First-principles data

| formula | symmetry | case | theory | remark | mean electron mass [electron masses] | experiment |
|---|---|---|---|---|---|---|
| In₂O₃ | Pbcn | (001) in-plane biaxial strain of +1.5% | r²SCAN | - | 0.17 | unstrained In2O3 (cubic, Ia-3): electron mass = 0.3 m_e |
| CdGa₂I₂Br₆ | P-3 | - | r²SCAN | - | 0.63 | - |
| cubic ZnS | - | - | PW91 | - | 0.17 | electron mass = 0.34 m_e (zincblende, average mass at zone centre) |
| In₂HfS₅ | P-3m1 | - | r2SCAN+rVV10 | - | 0.42 | - |
| zinc-blende AlP | F-43m | under 0.5 GPa | GGA-PBE | - | 0.32 | - |
| rock-salt BaS | Fm-3m | -2% biaxial strain in the (001) plane | GGA-PBEsol | doubtful | 0.40 | - |
| ScAlN₂ | R-3m | (0001) in-plane biaxial strain of +1.6% | WC | - | 0.36 | - |
| InAlP₂ | P-4m2 | at the lattice parameters of GaAlP₂ | GGA-PBEsol | - | 0.31 | - |
| InAl₃N₄ | Pm | (001) in-plane biaxial strain of +4.5% | GGA-PBE | - | 0.20 | - |
| InGa₂AlP₄ | P-4m2 | - | GLLB-SC | doubtful | 0.37 | - |
| CaAl2Si2-type BaMg2As2 | P-3m1 | - | DFT-LDA | - | 0.33 | - |
| B3 AlAs | - | -2% [111] uniaxial strain | TASK | - | 0.31 | unstrained AlAs (zincblende, F-43m): electron mass = 0.35 m_e (X minimum) |
| C | Fd-3m | +0.8% [001] uniaxial strain | PBE+D2 | - | 0.40 | unstrained C (diamond, Fd-3m): electron mass = 0.386 m_e (single crystal, conductivity, time-resolved cyclotron resonance) |
| 3R-CuAlO₂ | - | (0001) in-plane biaxial strain of -0.8% | GGA-PBE | - | 0.69 | - |
| cubic CdF₂ | - | under 5 GPa | DFT-LDA | - | 0.38 | CdF2 (Fm-3m) at ambient pressure: electron mass = 0.4 m_e |
| RbInTe₂ | I4/mcm | - | r2SCAN+rVV10 | - | 0.32 | - |